First-principles data

hexagonal Cr2 Na5 Nb3 O10 (space group P-6m2) / r2SCAN / volume of the conventional unit cell: 214.8 Å³ / number of formula units Z: 1
NaLiHfZr3N6 (space group P3112) / r2SCAN / volume of the conventional unit cell: 430.9 Å³ / number of atoms in the cell: 36 / volume per atom: 11.97 Å³
hexagonal Rb1 S1 Tl1 (space group P63/mmc) / r²SCAN+rVV10 / volume of the conventional unit cell: 175.7 Å³ / number of atoms in the cell: 6 / volume per atom: 29.28 Å³
monoclinic Ag2 Al2 S3 Te1 (space group C2) / LDA / volume of the conventional unit cell: 352.1 Å³ / number of formula units Z: 2 / volume per atom: 22.01 Å³
C15 LaPt2 / PBE+D3 / volume of the conventional unit cell (Z = 8): 469.2 Å³
cubic Li1 Pb1 Rh1 Zr1 (space group F-43m) / r2SCAN / volume of the conventional unit cell (16 atoms): 277.8 Å³
CaTa2O6 (space group P4/mmm) / r2SCAN / volume of the conventional unit cell (9 atoms): 120.7 Å³
Hf4S4SeTe3 (space group R3m) / PET-MAD-S 1.6 (machine-learned potential) / volume of the conventional unit cell (hexagonal axes): 973.2 Å³ / number of formula units Z: 3 / volume per atom: 27.03 Å³
Ga4PAs3 (space group P3m1) / PET-OMat-S (machine-learned potential) / volume of the conventional unit cell: 184.4 Å³ / number of atoms in the cell: 8
orthorhombic Ca1 Hf2 O6 Pb1 (space group Amm2) / r2SCAN / volume of the conventional unit cell: 270.5 Å³ / number of formula units Z: 2
Cs2PbMgBr6 (space group Pmm2) / PBE / volume of the conventional unit cell (Z = 1): 375.3 Å³
tetragonal Hf1 K2 O4 Zn1 (space group I-4) / r2SCAN / volume of the conventional unit cell: 271.7 Å³ / number of atoms in the cell: 16
perovskite lanthanum indate / r2SCAN / volume of the conventional unit cell: 281.5 Å³ / number of formula units Z: 4 / volume per atom: 14.08 Å³
Cu2Tl2SSe3 (space group C2) / PET-OMat-S (machine-learned potential) / volume of the conventional unit cell: 409.6 Å³ / number of formula units Z: 2
Pt3Pd4NiSi8 (space group Pm) / PET-OMAD-S (machine-learned potential) / volume of the conventional unit cell: 229.5 Å³ / number of atoms in the cell: 16
In2S15 (space group R3) / HSE06 / volume of the conventional unit cell (hexagonal axes, 51 atoms): 1578 Å³ / volume per atom: 30.94 Å³